Task: estimate the r2SCAN meta-GGA result for Tl₂SrCr₂O₈ (thallium strontium chromium oxide) (R3̄m, #166).
Answer: density 5.89 g/cm^3, formation energy ΔEcp relative to the most competing phases 2 meV per atom and cohesion energy 4.75 eV per atom

Q: What does r2SCAN meta-GGA give for ordered SrMg₀.₇₅Hg₀.₂₅ (Im3̄m, #229)?
A: The density is 3.68 g/cm^3, the formation energy ΔEcp relative to the most competing phases is 57 meV per atom, the cohesion energy is 1.76 eV per atom and the density of states at the Fermi energy is 0.84 per eV per atom.

Task: estimate the DFT (PBE) result for LaYFe₄ intermetallic (F4̄3m, #216).
Answer: density 7.43 g/cm^3, formation energy ΔEcp relative to the most competing phases 80 meV per atom, cohesion energy 4.65 eV per atom and density of states at the Fermi energy 1.08 per eV per atom

Q: What does r2SCAN+U+rVV10 give for K3Mn2CrO6 (C2/m)?
A: The density is 4.22 g/cm^3 and the formation energy ΔEcp relative to the most competing phases is 31 meV per atom.

Q: What does r2SCAN meta-GGA give for Ag₃PO₄ (Ccc2, #37)?
A: The density is 6.37 g/cm^3 and the cohesion energy is 4.14 eV per atom.
Experiment gives Ag3PO4 (cubic, P-43n) a density of 6.37 g/cm³ (298 K).

Task: estimate the r2SCAN+rVV10 result for CsInSiF₆ (F4̄3m, #216).
Answer: density 4.10 g/cm^3, formation energy ΔEcp relative to the most competing phases 22 meV per atom and cohesion energy 4.61 eV per atom

Q: What does r2SCAN+U give for Cs₂CeHgI₆ (cesium cerium mercury iodide) (Fm3̄m, #225)?
A: The density is 4.52 g/cm^3, the formation energy ΔEcp relative to the most competing phases is 101 meV per atom and the density of states at the Fermi energy is 0.17 per eV per atom.

Q: What does r2SCAN meta-GGA give for Li₂TiGeO₅ (P1̄, #2)?
A: The density is 3.81 g/cm^3, the formation energy ΔEcp relative to the most competing phases is 37 meV per atom and the cohesion energy is 5.37 eV per atom.

Q: What does r2SCAN+D4 give for TaO₂I (Cmcm, #63)?
A: The density is 7.31 g/cm^3 and the formation energy ΔEcp relative to the most competing phases is -19 meV per atom.

Q: What does r2SCAN meta-GGA give for NaBiO3 (R3c)?
A: The density is 7.06 g/cm^3, the formation energy ΔEcp relative to the most competing phases is 44 meV per atom and the cohesion energy is 3.59 eV per atom.
Experiment gives NaBiO3 (R-3) a density of 6.5 g/cm³ (given as relative density).

Task: estimate the r2SCAN meta-GGA result for MgCoN (magnesium cobalt nitride) (P4₂/mmc, #131).
Answer: density 4.42 g/cm^3, formation energy ΔEcp relative to the most competing phases 188 meV per atom, cohesion energy 4.07 eV per atom and density of states at the Fermi energy 0.23 per eV per atom

Q: What does r2SCAN meta-GGA give for MnCr₄VS₈ (manganese chromium vanadium sulfide) (C2/m, #12)?
A: The density is 3.95 g/cm^3, the formation energy ΔEcp relative to the most competing phases is 19 meV per atom and the cohesion energy is 4.36 eV per atom.